## Sr2CoNpO6 (P21/c)
r2SCAN+U results
E above hull: 0.0 meV per atom
ρ: 6.92 g/cm^3
formation energy per atom including spin-orbit coupling: -2.987 eV atom⁻¹

## IrO6Sr2Ti (Fm-3m)
DFT-r2SCAN results
volume magnetization μ0M: 0.096 T
spin polarization at EF: -84 %